Calculated properties

compound  space group  case  theory  vacuum work function [eV]
PdTe4  Pmna  (010) surface  r2SCAN+rVV10  5.04
NbO2  -  nanosheet  LDA  5.84
La2HfZrPt2(001)  Ibam, orthorhombic  thickness t = 4.7 Å  r²SCAN  2.79
Ti2TaMo3  -  film, in (110) orientation,, thickness ~9 Å, W replacing the outermost Ti atoms  GGA-PBEsol  4.72
HfZr4Ge3(111)  I4/mcm, tetragonal  -  r²SCAN  3.96
Zr2CoGa8(113)  P4/mmm, tetragonal  spin-paired calculation  r²SCAN  4.47
ScNi(100)  Pm-3m, cubic  terminated by Ni over Sc  r²SCAN  4.42
La5ON4  I4/m  (100) surface  r2SCAN+rVV10  1.67
YRh5  P6/mmm  (0001) surface, ending in YRh2 over 3 Rh  r²SCAN  4.21
Sb3Te2  R-3m  (10-11) surface, 10.9 Å film  HSE12  4.97
Ba2YbReO6(111)  Fm-3m, cubic  terminated by Yb over BaO3  r²SCAN  2.44
V4Rh  C2/m  (40-1) surface  r²SCAN  4.76